Simulation summary

W3MoGe2Si6 (Pm, No. 6) (uniaxial strain ∥ [010]: +2%) was studied in r2SCAN, where its longest distance from Mo to its first shell of neighbours equals 2.672 Å and its mean transverse strain equals -0.248 %.